SevenNet-l3i5 (machine-learned potential) gives Co3GaAlIn2 in C2/m a volume of the unit cell of 213.7 Å³ and a number of atoms in the cell of 14.

SOGGA11 predicts that Cu4In3 in I4/mmm has a unit cell volume (14 atoms) of 248.7 Å³.